Computed values

compound, symmetry, functional, remark, result
Sr2Fe3O8, P-1, DFT-r2SCAN, -, unit-cell volume 160.8 Å³; number of formula units Z 1
Sc₅Mg₄Ag, P4/mmm, DFT-r2SCAN, -, unit-cell volume 225.3 Å³; number of atoms in the cell 10
PdAgSb₄, P4/mmm, SevenNet-l3i5 (machine-learned potential), -, unit-cell volume (Z = 1) 153.8 Å³
rhombohedral perovskite LaCrO₃, -, DFT-PBEsol, not the ground state, unit-cell volume (hexagonal axes) 344.9 Å³; number of atoms in the cell 30
WVN₂, Imm2, DFT-PBEsol, -, unit-cell volume 73.96 Å³; number of formula units Z 2
HfPtGe, Pnma, DFT-r2SCAN, -, unit-cell volume (12 atoms) 201.0 Å³
Ba₃BeO₃(O₂), P2₁, DFT-PBEsol, -, unit-cell volume (Z = 2) 323.3 Å³
Hf2WPt, P4/mmm, DFT-HSE06, -, unit-cell volume (Z = 1) 72.68 Å³
CuGeTeO₆, C2, DFT-r2SCAN, -, unit-cell volume 194.2 Å³; number of atoms in the cell 18; volume per atom 10.79 Å³
TaNbC, Fmmm, DFT-HSE06, -, unit-cell volume 308.0 Å³; number of formula units Z 8
ScNbC₂, P4/mmm, MACE-MPA-0 (machine-learned potential), -, unit-cell volume (4 atoms) 47.73 Å³
CaZrO3, Cm, rigid-ion Morse (force field), -, unit-cell volume (30 atoms) 400.9 Å³; volume per atom 13.36 Å³
Ca₂NBr, R3̄m, r2SCAN+rVV10, -, unit-cell volume (hexagonal axes) 240.8 Å³; number of atoms in the cell 12
CuSnAsTe, R3m, DFT (LDA), -, unit-cell volume (hexagonal axes) 313.2 Å³; number of atoms in the cell 12
K₂LiSb₃O₉, Pnn2, DFT-r2SCAN, -, unit-cell volume 855.0 Å³; number of atoms in the cell 60
BaZnSe₂, P4₂/m, DFT-r2SCAN, -, unit-cell volume (Z = 2) 286.1 Å³